crystal & method & result \\
\hline
monolayer PtSe2 stacked on monolayer ZrS2 & HSE06 with r2SCAN's spin-orbit shift & theoretical band gap E_g of ZrS2 1.98 eV; theoretical band gap E_g of PtSe2 1.74 eV \\
monolayer PtTe2 stacked on monolayer MoTe2 & HSE06 with r2SCAN's spin-orbit shift & theoretical band gap E_g of MoTe2 1.37 eV; theoretical band gap E_g of PtTe2 0.646 eV \\